First-principles data

Calculations on BaSrPdAl (space group R3m) with r²SCAN+rVV10 yield a magnitude of e²qQ/h at the Sr site of 5.36 MHz, a highest nuclear quadrupole resonance frequency of strontium of 0.893 MHz, a main component V_zz of the EFG tensor at Pd of 4.62 ×10²¹ V/m², a Pd quadrupolar asymmetry parameter η_Q of 0.00, a magnitude of e²qQ/h at the Pd site of 73.8 MHz and a highest nuclear quadrupole resonance frequency of palladium of 22.1 MHz. With r²SCAN, we obtain for Sr₂CaTaO₆ (space group P2₁/c) a magnitude of e²qQ/h at the Ca site of 1.27 MHz, a highest nuclear quadrupole resonance frequency of calcium of 0.259 MHz, a main component V_zz of the EFG tensor at Ta of -4.51 ×10²¹ V/m², a Ta quadrupolar asymmetry parameter η_Q of 0.99, a magnitude of e²qQ/h at the Ta site of 346 MHz and a highest nuclear quadrupole resonance frequency of tantalum of 66.2 MHz. Calculations on double perovskite Sr₂LuRuO₆ with r²SCAN yield a magnitude of e²qQ/h at the Lu site of 143 MHz, a highest nuclear quadrupole resonance frequency of lutetium of 29.1 MHz, a main component V_zz of the EFG tensor at Ru of -0.38 ×10²¹ V/m², a Ru quadrupolar asymmetry parameter η_Q of 1, a magnitude of e²qQ/h at the Ru site of 4.21 MHz and a highest nuclear quadrupole resonance frequency of ruthenium of 1.11 MHz. Calculations on Ca₂MgIr₃Ge₄ (space group P4̄m2) with r²SCAN yield a magnitude of e²qQ/h at the Mg site of 4.97 MHz and a highest nuclear quadrupole resonance frequency of magnesium of 1.49 MHz. Calculations on K2NaInBr6 (space group P21/c) with r²SCAN+rVV10 yield a magnitude of e²qQ/h at the Na site of 0.422 MHz, a highest nuclear quadrupole resonance frequency of sodium of 0.220 MHz, a main component V_zz of the EFG tensor at In of 1.25 ×10²¹ V/m², an In quadrupolar asymmetry parameter η_Q of 0.59, a magnitude of e²qQ/h at the In site of 23.4 MHz and a highest nuclear quadrupole resonance frequency of indium of 3.79 MHz. With r²SCAN, we obtain for SrPdZn2Al (space group Imm2) a magnitude of e²qQ/h at the Pd site of 46.6 MHz, a highest nuclear quadrupole resonance frequency of palladium of 13.7 MHz, a main component V_zz of the EFG tensor at Al of 1.12 ×10²¹ V/m², an Al quadrupolar asymmetry parameter η_Q of 0.84, a magnitude of e²qQ/h at the Al site of 3.95 MHz and a highest nuclear quadrupole resonance frequency of aluminum of 1.07 MHz. With r²SCAN, we obtain for Sr₈In₂Ga (space group C2/m) a magnitude of e²qQ/h at the Ga site of 11.5 MHz and a highest nuclear quadrupole resonance frequency of gallium of 5.77 MHz. Calculations on La2Pd3InGa4 (space group P-4m2) with r²SCAN yield a magnitude of e²qQ/h at the In site of 135 MHz and a highest nuclear quadrupole resonance frequency of indium of 22.4 MHz. Calculations on potassium nickel(IV) periodate (KNiIO₆) (space group P312) with r²SCAN yield a magnitude of e²qQ/h at the Ni site of 5.89 MHz, a highest nuclear quadrupole resonance frequency of nickel of 2.95 MHz, a main component V_zz of the EFG tensor at I of 3.79 ×10²¹ V/m², an I quadrupolar asymmetry parameter η_Q of 0.00, a magnitude of e²qQ/h at the I site of 63.1 MHz and a highest nuclear quadrupole resonance frequency of iodine of 18.9 MHz. Calculations on BaScGe (space group P4/nmm) with r²SCAN yield a magnitude of e²qQ/h at the Sc site of 21.4 MHz, a highest nuclear quadrupole resonance frequency of scandium of 4.59 MHz, a main component V_zz of the EFG tensor at Ge of 4.72 ×10²¹ V/m², a Ge quadrupolar asymmetry parameter η_Q of 0.00, a magnitude of e²qQ/h at the Ge site of 22.4 MHz and a highest nuclear quadrupole resonance frequency of germanium of 3.73 MHz. Calculations on RbNa₂LiCl₄ (space group Cmcm) with r²SCAN+rVV10 yield a magnitude of e²qQ/h at the Na site of 0.636 MHz, a highest nuclear quadrupole resonance frequency of sodium of 0.318 MHz, a main component V_zz of the EFG tensor at Li of 0.026 ×10²¹ V/m², a Li quadrupolar asymmetry parameter η_Q of 0.98, a magnitude of e²qQ/h at the Li site of 0.025 MHz and a highest nuclear quadrupole resonance frequency of lithium of 0.014 MHz. Calculations on C6H9NO5S (space group P21) with r²SCAN+rVV10 yield a magnitude of e²qQ/h at the S site of 9.19 MHz and a highest nuclear quadrupole resonance frequency of sulfur of 4.66 MHz. Calculations on Na₂CrNpO₆ (space group P2₁/c) with r²SCAN+U yield a magnitude of e²qQ/h at the Cr site of 0.774 MHz and a highest nuclear quadrupole resonance frequency of chromium of 0.426 MHz. Calculations on CsCaCuH₄ (space group P2₁/m) with r²SCAN yield a magnitude of e²qQ/h at the Ca site of 1.44 MHz, a highest nuclear quadrupole resonance frequency of calcium of 0.306 MHz, a main component V_zz of the EFG tensor at Cu of -1.78 ×10²¹ V/m², a Cu quadrupolar asymmetry parameter η_Q of 0.38, a magnitude of e²qQ/h at the Cu site of 9.47 MHz and a highest nuclear quadrupole resonance frequency of copper of 4.85 MHz. With r²SCAN+rVV10, we obtain for CaCeAs₂ (space group R3̄m) a magnitude of e²qQ/h at the As site of 12.3 MHz and a highest nuclear quadrupole resonance frequency of arsenic of 6.15 MHz. Calculations on Li2MgPd3O8 (space group R-3m) with r²SCAN yield a magnitude of e²qQ/h at the Mg site of 4.28 MHz and a highest nuclear quadrupole resonance frequency of magnesium of 1.28 MHz.